In3Nb2HfTi6 (space group Cmmm, orthorhombic)
functional: r2SCAN+D3(BJ)
density of states within about 0.4 eV of the Fermi level: 1.076 states/eV per atom
energy of mixing from Ti2NbIn and Ti2HfIn in the P4/mmm structure: 9.08 meV/atom

TiTaRuCo (space group Pmmm)
functional: HSE
density of states within about 0.4 eV of the Fermi level: 0.293 states/eV per atom
spin polarisation near the Fermi level: 41.91 %
largest spin moment on one atom: 1.848 μB

BaPd6Sb4 (space group P-6m2), Bi substituting for Sb (9-fold site), 1 in 12
functional: GGA-PBEsol
density of states within about 0.4 eV of the Fermi level: 0.481 states/eV per atom

Ag2In (space group P-62m)
functional: HSE
remark: doubtful: the k-mesh, or the interpolation on it, may be too coarse
density of states within about 0.4 eV of the Fermi level: 0.266 states/eV per atom

MoTiCN (space group P63mc, hexagonal)
functional: GGA-PBEsol
density of states within about 0.4 eV of the Fermi level: 0.617 states/eV per atom
spin polarisation near the Fermi level: 4.31 %
largest spin moment on one atom: 0.362 μB

In2CuNb (space group P4/mmm, tetragonal), Ti_{Nb}, 1 out of 8
functional: r²SCAN
density of states within about 0.4 eV of the Fermi level: 0.282 states/eV per atom

ZnAg2Au3 (space group Cmmm, orthorhombic)
functional: GGA-PBEsol
density of states within about 0.4 eV of the Fermi level: 0.275 states/eV per atom

Au4GeSb3 (space group Pm-3m, cubic), Sb_{Ge}×, supercell size: 32 atoms
functional: r²SCAN
density of states within about 0.4 eV of the Fermi level: 0.439 states/eV per atom